DFT results

DFT (r2SCAN) gives Nd₃BeCrS₇ in P6₃ (at 300 K) a median phonon group velocity (heat-carrying modes, minimum-κ direction) of 1.8 km/s and a median relaxation time τ of the heat carriers in the most thermally resistive direction of 21 ps.
DFT (r2SCAN) gives K₂ScSi₄O₁₀F in I4/m (at 300 K) a median phonon group velocity (heat-carrying modes) of 2.1 km/s.